Calculated properties

Ni₉O₁₀ (P-1)
functional: r2SCAN+U
volume of the unit cell: 178.8 Å³
number of formula units Z: 1

1T-titanium(IV) selenide
functional: r2SCAN0
unit-cell volume: 69.84 Å³
number of atoms in the cell: 3
volume per atom: 23.28 Å³

MgZn2Ga2O6 (R3m)
functional: optB88-vdW
volume of the conventional unit cell (hexagonal axes, 33 atoms): 381.7 Å³

AlV(P₂O₇)₂ (P-1)
functional: r2SCAN+rVV10
unit cell volume (40 atoms): 479.6 Å³

312 MAX phase Ti₃C₂Ge
functional: PBEsol
unit cell volume (12 atoms): 144.0 Å³
volume per atom: 12.00 Å³

MnIr₃Al₂ (P-3m1)
functional: LDA
volume of the conventional unit cell: 78.75 Å³
number of formula units Z: 1

RhZnSn (F-43m)
functional: TPSS
volume of the unit cell: 223.7 Å³
number of formula units Z: 4

BaPd2AsBi (Fmmm)
functional: r2SCAN
volume of the unit cell: 962.4 Å³
number of formula units Z: 8